1. (100)-oriented cubic MoKCs2F6 surface (space group Fm-3m, #225), top layer a half-occupied layer of Cs, then F, from the bulk band edges: r2SCAN+U E_vac − E_VBM 3.90 eV
2. Ba7Sn(BO3)6 (space group R-3), (10-11) surface, ending in BO over BaO2, from the bulk band edges: DFT-r2SCAN E_vac − E_VBM 5.78 eV
3. Ba2CaSeO6 (space group Fm-3m), (110) surface, 11.5 Å film: DFT-HSE06 E_vac − E_VBM 5.93 eV
4. (010)-oriented orthorhombic MgSrF4 surface (space group Cmcm, #63), top layer 2 F, then Sr, from the bulk band edges: DFT-HSE06 E_vac − E_VBM 10.35 eV
5. LuNiO3 (space group P21/c), (001) surface, ending in half a plane of O over Ni, from the bulk band edges: DFT-HSE06 E_vac − E_VBM 6.28 eV
6. Ag2GeS2Se (space group Cmc21), (110) surface, 18.0 Å film: HSE12s E_vac − E_VBM 6.40 eV
7. (010)-oriented Tutton salt Rb2Ni(SeO4)2·6H2O surface, top layer O, then OH, from the bulk band edges: DFT-HSE06 E_vac − E_VBM 7.66 eV
8. (11-20)-oriented rhombohedral CoSr4O6 surface (space group R-3c, #167), top layer 2 Sr, then 2 O, from the bulk band edges: r2SCAN+U E_vac − E_VBM 3.47 eV
9. (100)-oriented orthorhombic K2InCl5·H2O surface (space group Pnma, #62), top layer 2 H, then O, Cl and 2 Cl, from the bulk band edges: DFT-r2SCAN E_vac − E_VBM 7.24 eV
10. (10-11)-oriented rhombohedral PdSr4O6 surface (space group R-3c, #167), top layer Sr, then O, from the bulk band edges: DFT-HSE06 E_vac − E_VBM 5.10 eV
11. (2-21)-oriented triclinic SnNa4O4 surface (space group P-1, #2), top layer NaO (out of SnNa4O4), then Na3SnO3 (out of SnNa4O4) and SnNa4O4, from the bulk band edges: DFT-HSE06 E_vac − E_VBM 5.77 eV
12. MnSe2O5 (space group C2/c), (001) surface, ending in Se over O, from the bulk band edges: DFT-HSE06 E_vac − E_VBM 6.35 eV
13. (10-12)-oriented trigonal HgTe surface (space group P3221, #154), top layer Te, then Hg3Te, from the bulk band edges: r2SCAN+rVV10 E_vac − E_VBM 5.02 eV; vs measured: HgTe (F-43m): surface ionisation energy = 5.5 eV (photoelectric threshold)
14. PaVO5 (space group Pba2), (110) surface: DFT-r2SCAN E_vac − E_VBM 7.99 eV
15. Sr2PbO4 (space group Pbam), (111) surface: DFT-r2SCAN E_vac − E_VBM 4.62 eV
16. (01-12)-oriented rhombohedral MgSe surface (space group R3m, #160), top layer a half-occupied layer of Mg, then Se, from the bulk band edges: r2SCAN+rVV10 E_vac − E_VBM 7.33 eV
17. (110)-oriented monoclinic MoCrGa2O6 surface (space group C2/c, #15), top layer O, then Cr, from the bulk band edges: r2SCAN+U E_vac − E_VBM 5.79 eV
18. (001)-oriented tetragonal Cu2SrSiS4 surface (space group I-42m, #121), top layer a half-occupied layer of Cu, then 2 S, from the bulk band edges: DFT-HSE06 E_vac − E_VBM 5.68 eV
19. Ho2ZnS4 (space group Pnma), (001) surface, ending in Zn over half a plane of S, S and 4 Ho, from the bulk band edges: DFT-r2SCAN (remark: 4f levels left out) E_vac − E_VBM 6.35 eV
20. (100)-oriented monoclinic VHfO4 surface (space group C2/m, #12), thickness t = 18.1 Å: vdW-DF-cx E_vac − E_VBM 4.27 eV
21. SrCaSn2O6 (space group Pmn21), (110) surface, ending in Sr (out of SrO) over O, O (out of SrO) and O, from the bulk band edges: DFT-HSE06 E_vac − E_VBM 7.28 eV
22. (010)-oriented orthorhombic SnMn2S4 surface (space group Cmmm, #65), top layer Mn2S2, then SnS2, from the bulk band edges: DFT-HSE06 E_vac − E_VBM 6.06 eV
23. (101)-oriented scheelite WCaO4 surface, top layer O, then O, W and O, from the bulk band edges: DFT-r2SCAN E_vac − E_VBM 9.62 eV
24. (100)-oriented tetragonal BaNa2SiSe4 surface (space group I-42m, #121), thickness t = 11.1 Å: HSE12s E_vac − E_VBM 6.33 eV
25. (001)-oriented orthorhombic Rb2SbF5 surface (space group Cmcm, #63), thickness t = 10.2 Å: DFT-PBEsol E_vac − E_VBM 6.04 eV
26. (100)-oriented cubic GaIn3P4 surface (space group P-43m, #215), top layer a half-occupied layer of In, then 2 P, from the bulk band edges: DFT-r2SCAN E_vac − E_VBM 4.84 eV
27. BaAu2P4 (space group Fddd), (001) surface, ending in half a plane of Ba over 2 P, from the bulk band edges: DFT-r2SCAN E_vac − E_VBM 2.36 eV
28. (10-2)-oriented triclinic ZrCaGeO5 surface (space group P-1, #2), top layer O, then O and O, from the bulk band edges: DFT-HSE06 E_vac − E_VBM 8.91 eV
29. (40-1)-oriented monoclinic SnSe5 surface (space group C2/m, #12), top layer Se, then Se, Se and Se, from the bulk band edges: r2SCAN+rVV10 E_vac − E_VBM 6.04 eV
30. NpSeO5, sheet: PBEsol+U+D3(BJ) E_vac − E_VBM 7.34 eV
31. (101)-oriented tetragonal AlInAg2Te4 surface (space group I-4, #82), top layer Te, then In, from the bulk band edges: r2SCAN+rVV10 E_vac − E_VBM 5.32 eV
32. (001)-oriented orthorhombic LiB2C5N surface (space group Pnma, #62): DFT-r2SCAN E_vac − E_VBM 4.76 eV